Computed values

| compound | space group | functional | result |
|---|---|---|---|
| La₆TcO₁₂ | R3̄ | DFT-r2SCAN | effective density of valence states at 300 K 2.6e+20 per cm³; distance to the next valence band of its spin 1.24 eV; distance to the valence top of the other spin 1.32 eV |
| Ru₄IrCoSi₂ | P4̄m2 | DFT-HSE06 | density of states within about 0.2 eV of the Fermi level 0.397 states/eV per atom; spin polarisation near the Fermi level 0.74 %; largest spin moment on one atom 1.978 μB |